Calculated properties

Compound  Symmetry  Functional  Remark  Result
Ta2VGe6  C222, no. 21  PBEsol+DMFT  -  Sommerfeld coefficient γ 13.869 mJ/(mol K²)
a-Ge–As–Te (22 at.% Ge, 38 at.% As and 40 at.% Te)  -  r2SCAN+rVV10  a learned potential made the glass  vibrational entropy at 300 K 5.18 k_B per atom; zero-point vibrational energy (ZPVE) 23.9 meV/atom